When Cu1 F6 Hg1 Zn1 (C2/c, monoclinic) is calculated with r²SCAN+U, the unit cell volume (Z = 4) is 479.5 Å³.

We ran r²SCAN+rVV10 on Cr1 Nb1 S4 (P2/m, monoclinic) and found that its volume of the conventional unit cell is 118.0 Å³ and its number of atoms in the cell is 6.

We ran HSE06 on RhGe2 (Fm-3m) and found that its unit cell volume is 202.3 Å³, its number of atoms in the cell is 12 and its volume per atom is 16.86 Å³.

We ran r2SCAN on Cu1 Ge2 P3 (Imm2, orthorhombic) and found that its cell volume V (12 atoms) is 229.9 Å³.

We ran r2SCAN on B2 Mo1 O6 (Pmn2<sub>1</sub>, orthorhombic) and found that its unit cell volume is 216.0 Å³, its number of atoms in the cell is 18 and its volume per atom is 12.00 Å³.

We ran r2SCAN on Nb3 P4 (Immm, orthorhombic) and found that its unit cell volume (Z = 2) is 217.0 Å³.

When As1 Ga2 P1 (Pmc2<sub>1</sub>, orthorhombic) is calculated with PBEsol, the unit cell volume is 170.5 Å³ and the number of formula units Z is 2.

When K1 Na3 O2 (Imma, orthorhombic) is calculated with HSE06, the unit cell volume is 444.8 Å³, the number of atoms in the cell is 24 and the volume per atom is 18.53 Å³.

When In3AlO6 (R3) is calculated with r2SCAN, the conventional cell volume (hexagonal axes) is 345.9 Å³ and the number of formula units Z is 3.

We ran r2SCAN on As1 Pt5 Y1 (P4/mmm, tetragonal) and found that its unit cell volume is 119.4 Å³, its number of formula units Z is 1 and its volume per atom is 17.05 Å³.

We ran TM on La1 Sb1 Si2 (P4/mmm, tetragonal) and found that its cell volume (4 atoms) is 86.32 Å³.

When rock-salt AgBr (Fm-3m) is calculated with CHGNet 0.3.0 (machine-learned potential), the volume of the conventional unit cell (8 atoms) is 202.7 Å³ and the volume per atom is 25.33 Å³.

We ran r²SCAN+rVV10 on L10 CrPt (P4/mmm) and found that its volume of the conventional unit cell is 28.28 Å³ and its number of formula units Z is 1.

We ran r2SCAN on body-centered cubic V and found that its unit-cell volume is 26.51 Å³ and its number of atoms in the cell is 2.

We ran rigid-ion Morse (force field) on Ge2 O6 Ti1 (C2, monoclinic) and found that its volume of the conventional unit cell is 317.1 Å³ and its number of atoms in the cell is 18.

When Ag1 In2 Ni1 Pd1 (P3m1, trigonal) is calculated with MACE-MPA-0 (machine-learned potential), the volume of the conventional unit cell is 93.85 Å³, the number of formula units Z is 1 and the volume per atom is 18.77 Å³.

When beta-LiAsSe<sub>2</sub> is calculated with r²SCAN+rVV10, the volume of the conventional unit cell (16 atoms) is 351.0 Å³.

When B1 Mg1 Ni4 (P6/mmm, hexagonal) is calculated with r2SCAN, the unit-cell volume is 136.3 Å³ and the number of formula units Z is 2.

We ran HSE06 on Ba3 N2 O12 Si6 (P-3, trigonal) and found that its unit-cell volume (Z = 1) is 320.2 Å³.

When Na1 Ni2 P1 (P6<sub>3</sub>/mmc, hexagonal) is calculated with r2SCAN, the conventional cell volume (Z = 2) is 128.2 Å³.

We ran vdW-DF2 on Pb1 S1 Se1 Sn1 (Pmm2, orthorhombic) and found that its cell volume (Z = 2) is 247.9 Å³.

We ran rVV10 on CoP<sub>3</sub> skutterudite and found that its unit cell volume (Z = 8) is 475.5 Å³.

When Ge3 Ta3 Ti1 V2 (Amm2, orthorhombic) is calculated with MACE-MPA-0 (machine-learned potential), the unit cell volume (Z = 2) is 279.5 Å³.

When alpha-CsCl (Pm-3m, cubic) is calculated with MACE-MPA-0+D3(BJ) (machine-learned potential), the conventional cell volume is 70.53 Å³ and the number of formula units Z is 1.